Simulation summary

At the r2SCAN+D4 with independent particles and HSE06's gap level, SiAs2 in #62 shows a variation of the optical absorption onset with polarisation of 0.43 eV, a photovoltaic efficiency limit for an absorber thickness of 500 nm of 20.8 %, an independent-particle electronic dielectric constant of 10.06 and an α at λ = 589 nm of 1.76 per μm.
According to r2SCAN with independent particles and HSEsol's gap, Tl2CdSnTe4 in I-42m (gap: own, wavelength: 589, thickness: 500) has a variation of the optical absorption onset with polarisation of 0.34 eV, an α at λ = 589 nm of 17.79 per μm, a photovoltaic efficiency limit for an absorber thickness of 500 nm of 12.1 % and an independent-particle electronic dielectric constant of 11.92.
At the r2SCAN+U with independent particles and r2SCAN+U's gap level, TiVO3 in #155 shows a variation of the optical absorption onset with polarisation of 0.03 eV, an independent-particle electronic dielectric constant of 12.41, an α at λ = 589 nm of 39.89 per μm and a photovoltaic efficiency limit for an absorber thickness of 30 nm of 16.0 %.